Calculated properties

We ran DFT (r2SCAN) on orthorhombic HfLa<sub>2</sub>O<sub>5</sub> in Pnma and found that its conventional cell volume (32 atoms) is 524.5 Å³.

We ran r²SCAN+D3(BJ) on Hf3TaS2Te5Se in Pm and found that its volume of the unit cell is 328.0 Å³ and its number of formula units Z is 1.

We ran r²SCAN+rVV10 on monoclinic Ir<sub>4</sub>RuTe<sub>6</sub>Se<sub>4</sub> in C2/m and found that its unit cell volume is 673.8 Å³, its number of atoms in the cell is 30 and its volume per atom is 22.46 Å³.

We ran DFT (r2SCAN) on orthorhombic HfLi<sub>4</sub>S<sub>4</sub> in Pnma and found that its unit cell volume (Z = 4) is 719.3 Å³.

When triclinic C<sub>11</sub>H<sub>11</sub>CuN<sub>3</sub>O<sub>8</sub> in P-1 is calculated with r²SCAN+rVV10, the cell volume is 646.7 Å³ and the number of formula units Z is 2.

When orthorhombic Nb<sub>3</sub>BC in Pmc2<sub>1</sub> is calculated with DFT (r2SCAN), the unit-cell volume is 122.4 Å³ and the number of formula units Z is 2.

We ran GFN1-xTB (tight binding) on TaSi4C5 in R3m and found that its unit cell volume (hexagonal axes, 30 atoms) is 353.2 Å³.

When Dy$_{2}$FeIr$_{2}$Cu$_{4}$ in #166 is calculated with DFT-PBE, the volume of the conventional unit cell (hexagonal axes) is 882.4 Å³ and the number of atoms in the cell is 54.

When monoclinic Ga<sub>2</sub>In<sub>2</sub>TeS<sub>5</sub> in Cm is calculated with HSE06+D3(BJ), the unit cell volume is 460.4 Å³, the number of formula units Z is 2 and the volume per atom is 23.02 Å³.

When cubic Si<sub>9</sub>P<sub>4</sub>S<sub>12</sub> in I-43m is calculated with DFT (r2SCAN), the unit cell volume is 1174 Å³ and the number of atoms in the cell is 50.

When tetragonal Sn<sub>3</sub>CoLa in I4mm is calculated with DFT (r2SCAN), the cell volume V (10 atoms) is 237.4 Å³.

We ran MACE-MPA-0 (machine-learned potential) on triclinic CdZn<sub>3</sub>Ge<sub>2</sub>Si<sub>2</sub>O<sub>12</sub> in P1 and found that its cell volume (20 atoms) is 188.4 Å³ and its volume per atom is 9.422 Å³.